Computed values

| formula | symmetry | method | result |
|---|---|---|---|
| Ba2Mg16Ga | R3m | DFT-r2SCAN | conventional cell volume (hexagonal axes) 1485 Å³; number of atoms in the cell 57; volume per atom 26.06 Å³ |
| SbSiTe3 | R-3 | r²SCAN+rVV10 | unit-cell volume (hexagonal axes, 30 atoms) 972.3 Å³ |